Simulation summary

crystal	symmetry	theory	remark	result
As2MgO8Zn2	P2_1/c, #14	r²SCAN	-	energy above the ground-state hull 0.0 meV per atom; cohesive energy per atom 4.32 eV/atom; calculated density 4.20 g/cm3
NpRb2S6Tl3	C2/m, #12	r2SCAN+rVV10	-	energy above the ground-state hull 144 meV per atom; cohesive energy per atom 3.60 eV/atom; calculated density 5.67 g/cm3; ΔE_f with SOC -0.911 eV/atom
C11H14N4O9Zn	P-1	r2SCAN+rVV10	-	energy above the ground-state hull 144 meV per atom; cohesive energy per atom 4.83 eV/atom; calculated density 1.85 g/cm3
C15H13Br2MnN3	P-1, #2	r2SCAN+rVV10	-	energy above the ground-state hull 176 meV per atom; cohesive energy per atom 5.03 eV/atom; calculated density 1.99 g/cm3
CN2Pm2S2	C2/m, #12	r²SCAN	4f levels left out	energy above the ground-state hull 0.0 meV per atom; calculated density 4.98 g/cm3
Ba2BiGaO	P2_1/m, #11	r2SCAN+rVV10	-	energy above the ground-state hull 68 meV per atom; cohesive energy per atom 4.16 eV/atom; calculated density 6.14 g/cm3; ΔE_f with SOC -1.573 eV/atom
LiNiSi4O10	P2/c	r2SCAN+U	-	energy above the ground-state hull 71 meV per atom; calculated density 2.56 g/cm3
CsKPdH4	I-4m2	r²SCAN	-	energy above the ground-state hull 26 meV per atom; cohesive energy per atom 2.47 eV/atom; calculated density 3.02 g/cm3
CdF5Fe	C2/c, #15	r2SCAN+U	-	energy above the ground-state hull 33 meV per atom; calculated density 4.41 g/cm3
C12H13Fe2NO6S2	P-1, #2	r2SCAN+rVV10	-	energy above the ground-state hull 255 meV per atom; cohesive energy per atom 4.84 eV/atom; calculated density 1.81 g/cm3
K2MnO7P2	P2_1/c, #14	r2SCAN+U	-	energy above the ground-state hull 0.0 meV per atom; calculated density 3.14 g/cm3
Br8Cd2KSb	P2/m, #10	r2SCAN+rVV10	-	energy above the ground-state hull 86 meV per atom; cohesive energy per atom 2.52 eV/atom; calculated density 4.51 g/cm3; ΔE_f with SOC -0.997 eV/atom
Ce3Na4S8Tb	R-3m, #166	r²SCAN	-	energy above the ground-state hull 4 meV per atom; calculated density 3.95 g/cm3; total magnetization excluding the 4f moments of terbium 3 μB per formula unit
iron iodine boracite (Fe3B7O13I)	R3c, #161	r2SCAN+U	-	energy above the ground-state hull 0.0 meV per atom; calculated density 4.16 g/cm3; ΔE_f with SOC -2.336 eV/atom
C15H14Cl2CuN6O2	P-1, #2	r2SCAN+rVV10	-	energy above the ground-state hull 392 meV per atom; cohesive energy per atom 4.76 eV/atom; calculated density 1.76 g/cm3
La3Y13O24	P1	r²SCAN	-	energy above the ground-state hull 16 meV per atom; cohesive energy per atom 7.16 eV/atom; calculated density 5.22 g/cm3